First-principles data

Formula	Space group	Theory	Result
CuHg2AlSe4	#8	PET-MAD-S 1.6 (machine-learned potential)	volume of the conventional unit cell (16 atoms) 407.0 Å³; volume per atom 25.43 Å³
Cu3Au-type LiAu3	-	LAK	volume of the conventional unit cell (4 atoms) 71.89 Å³
NaAgLiSb	#186	PBEsol0	volume of the conventional unit cell 170.2 Å³; number of formula units Z 2; volume per atom 21.27 Å³
ScRh6Ga5	#65	DFT-PBEsol	volume of the conventional unit cell 330.4 Å³; number of atoms in the cell 24
Be(BH4)2	#15	r2SCAN+rVV10	volume of the conventional unit cell 345.4 Å³; number of atoms in the cell 44
Cu2RhAl3	#123	PET-OMAD-S (machine-learned potential)	volume of the conventional unit cell 77.82 Å³; number of atoms in the cell 6
ScNbO4	Cmmm	AM05	volume of the conventional unit cell 143.9 Å³; number of formula units Z 2; volume per atom 11.99 Å³
LiB2C5N	Pnma	SCAN	volume of the conventional unit cell (Z = 4) 316.1 Å³
Ag2PtHfO5	P21/m	DFT-r2SCAN	volume of the conventional unit cell 246.8 Å³; number of atoms in the cell 18; volume per atom 13.71 Å³
HgZn6O7	C2/m	DFT (LDA)	volume of the conventional unit cell 277.1 Å³; number of atoms in the cell 28
Tl6Cd2Br3Cl7	#6	r2SCAN+rVV10	volume of the conventional unit cell 513.9 Å³; number of formula units Z 1; volume per atom 28.55 Å³
Zr4RuSi4	C2/m	DFT-PBEsol	volume of the conventional unit cell (Z = 2) 303.0 Å³
Hf3CoRu2B3	#38	DFT (LDA)	volume of the conventional unit cell 216.9 Å³; number of formula units Z 2; volume per atom 12.05 Å³
In5AlAs6	#146	DFT-PBEsol	volume of the conventional unit cell (hexagonal axes) 974.8 Å³; number of formula units Z 3
Sc2ZrN3	#71	PET-OMAD-S (machine-learned potential)	volume of the conventional unit cell (Z = 2) 135.8 Å³
Sr4Cu(PO4)3	#122	DFT-r2SCAN	volume of the conventional unit cell 1140 Å³; number of formula units Z 4